Within PBEsol+DMFT, Al$_{3}$Ni (Pmmm) (biaxially strained by -2.4% in the (010) plane) is found to have a largest lasting magnetic moment of any d shell in the paramagnetic regime of 0.050 Bohr magnetons, a maximum instantaneous local moment of a d shell of 0.973 Bohr magnetons and a quasiparticle mass renormalization of 1.096.

Within r²SCAN, AlRhF6 (R-3) is found to have an avg. Bader charge (Al) of 2.65 e, an avg. Bader charge (Rh) of 1.77 e and an avg. Bader charge (F) of -0.74 e.

Within r²SCAN, Ga$_{3}$OsSc$_{4}$ (P4/mmm) is found to have a CIE L* of 80, a CIELAB a* (+ red, − green) of 0.00, a CIELAB b* of 0.00 and a C*$_{ab}$ of 0.00.

Within r2SCAN+U, H$_{6}$MnO$_{6}$Sr$_{2}$ (P2$_{1}$/c) is found to have a C44 of 36.6 GPa, a C55 of 30.3 GPa, a C66 of 31.9 GPa, a C15 of -3.7 GPa, a C25 of -4.2 GPa and a C35 of -3.2 GPa.